{"formula": "Ba4SrPd2", "sg": "Ima2, orthorhombic", "xc": "r2SCAN", "dNN(Ba–Pd) [angstrom]": 3.07, "dNN(Sr–Pd) [angstrom]": 3.20}
{"formula": "BaLa2CuO5", "sg": "I4cm, tetragonal", "xc": "r2SCAN+U", "energy above the convex hull [meV/atom]": 50, "density ρ [g/cm^3]": 6.73}
{"formula": "(110) Y2MgGe2 surface", "sg": "P4/mbm, tetragonal", "case": "2 Mg termination above Y", "xc": "r2SCAN", "vacuum work function [eV]": 3.73}
{"formula": "Ta3Ir4Al", "sg": "P4/mmm", "xc": "r2SCAN", "L*": 76, "a* (CIELAB colour)": -3, "b* coordinate in CIELAB colour space": -3, "colour coordinate C* (CIELAB)": 4}
{"formula": "La6Co2C", "sg": "C2/m, monoclinic", "xc": "r2SCAN+rVV10", "plasma frequency ωp [eV]": 2.27, "rms Fermi velocity ⟨v_F²⟩^(1/2) [×10⁵ m/s]": 2.96, "product of electrical resistivity ρ and carrier mean free path λ [×10⁻¹⁶ Ω m²]": 30.3, "plasma frequency along the direction where it is lowest [eV]": 1.94, "ωp,max [eV]": 2.47, "ρλ product along the best axis [×10⁻¹⁶ Ω m²]": 26.0}
{"formula": "MgMnTiO4", "sg": "Imma, orthorhombic", "xc": "r2SCAN", "largest atom-resolved magnetic moment [Bohr magnetons]": 4.02, "μ_0M_s [T]": 0.00, "energy of the lowest non-ferromagnetic order relative to the ferromagnetic state [meV per magnetic atom]": -52}
{"formula": "GdVO4", "sg": "I4_1/amd, tetragonal", "xc": "r2SCAN", "principal component of the electric field gradient at the gadolinium site [×10²¹ V/m²]": 5.99, "asymmetry parameter of the electric field gradient at Gd": 0.00, "absolute value of eQV_zz/h at the gadolinium nucleus [MHz]": 184, "position of the highest-frequency peak in the gadolinium NQR spectrum [MHz]": 92.0, "principal component of the electric field gradient at the vanadium site [×10²¹ V/m²]": -4.09, "asymmetry parameter of the electric field gradient at V": 0.00}
{"formula": "ReO3 on AlGaN2(10-10)", "xc": "r2SCAN", "interface energy [J m⁻²]": -1.44}
{"formula": "P2_1/m TiS3(001) grown on P4_2/n Ag4SiO4(111)", "xc": "r2SCAN+rVV10", "W_sep [J m⁻²]": 0.40, "shortest nearest-neighbour distance across the interface [angstrom]": 2.52, "interface dipole [eV]": -0.60}
{"formula": "ThPt2Ge2", "sg": "P4/nmm, tetragonal", "xc": "r2SCAN", "Ge 4s electron count per atom (filled states)": 1.4, "Ge 4s-band center vs. EF (occupied states) [eV]": -9.44, "Ge 4p electron count per atom (filled states)": 2.8, "Ge 4p-band center vs. EF (occupied states) [eV]": -4.04}
{"formula": "TiV2Mo2", "sg": "Cmcm, orthorhombic", "xc": "r2SCAN", "plasma frequency ωp [eV]": 5.22, "rms Fermi velocity ⟨v_F²⟩^(1/2) [×10⁵ m/s]": 3.93, "product of electrical resistivity ρ and carrier mean free path λ [×10⁻¹⁶ Ω m²]": 7.59, "plasma frequency along the direction where it is lowest [eV]": 4.01, "ωp,max [eV]": 6.06, "ρλ product along the best axis [×10⁻¹⁶ Ω m²]": 5.86}
{"formula": "Sr2CaH6", "sg": "P-62m, hexagonal", "xc": "r2SCAN", "bulk modulus B0 [GPa]": 44}
{"formula": "Mg14SiBi", "sg": "P-6m2, hexagonal", "xc": "r2SCAN", "average Bader charge of Mg [e]": 0.97, "average Bader charge of Si [e]": -3.09, "average Bader charge of Bi [e]": -2.62}
{"formula": "Cr2XeF10", "sg": "P-1, triclinic", "xc": "r2SCAN+U+rVV10", "stiffness matrix element C11 [GPa]": 32.0, "stiffness matrix element C12 [GPa]": 11.1, "stiffness matrix element C13 [GPa]": 18.8, "stiffness matrix element C22 [GPa]": 47.7, "stiffness matrix element C23 [GPa]": 16.1, "stiffness matrix element C33 [GPa]": 53.4}
{"formula": "BaBiIO6", "sg": "P312, trigonal", "xc": "r2SCAN shifted to the HSE06 gap", "RI (long-wavelength limit)": 1.94, "optical dielectric constant": 3.77, "n at 589 nm": 1.99, "birefringence in the long-wavelength limit": 0.132, "double refraction for 589 nm light": 0.148, "νd": 24}
{"formula": "Hg2V3Br8", "sg": "C2/m", "xc": "HSE06", "largest sphere-integrated V moment magnitude [Bohr magnetons]": 2.23}
{"formula": "Cs4CuAuAs2", "sg": "C2/m, monoclinic", "xc": "HSE06", "computed band gap [eV]": 1.60}
{"formula": "EuAsO2Cl", "sg": "P2_1/m, monoclinic", "xc": "r2SCAN", "me* [m_0]": 0.99}
{"formula": "ordered BeTe0.5S0.5", "sg": "I-42d, tetragonal", "case": "electrons as charge carriers", "xc": "r2SCAN+SOC", "(S²σ/τ)_max at T = 300 K [×10¹⁰ W/(m K² s)]": 8.5, "(S²σ/τ)_max at T = 600 K [×10¹⁰ W/(m K² s)]": 24, "(S²σ/τ)_max at T = 900 K [×10¹⁰ W/(m K² s)]": 42}
{"formula": "VMoB", "sg": "Pnma, orthorhombic", "xc": "r2SCAN", "wavelength of the reflectance dip [nm]": 420, "reflectivity at the dip wavelength [%]": 51}
{"formula": "K2CdO2", "sg": "Pbcn", "case": "O vacancy, in the growth that favours it most", "xc": "r2SCAN with HSE06 band edges", "remark": "further charges may be stable", "E_form at the VBM (q = +2) [eV]": -2.00, "E_form at the VBM (q = +1) [eV]": -0.96, "E_form at the VBM (q = 0) [eV]": 0.72}
{"formula": "Cu2ZnGeSe2S2", "sg": "Pmn2_1, orthorhombic", "case": "Sb on the Ge site (Sb_Ge)", "xc": "r2SCAN with HSE06 band edges", "PL band width W(300 K) for electron capture by the +1 state [eV]": 0.26}
{"formula": "BaPtWO6", "sg": "P312, trigonal", "xc": "PBEsol", "computed band gap [eV]": 1.74}
{"formula": "TiCu4Au", "sg": "F-43m", "xc": "r2SCAN", "bulk modulus B0 [GPa]": 169}